According to r2SCAN+rVV10, SrSbO₂Cl (space group Cmcm) has a largest Brillouin figure n⁷p²/ρv of 245.8 10⁻⁹ m² s/kg, a change of the mean refractive index with pressure of 10.47 10⁻³ per GPa, a largest stress-optic coefficient of 7.22 per TPa and a largest acousto-optic figure of merit for longitudinal sound of 9.30 10⁻¹⁵ s³/kg.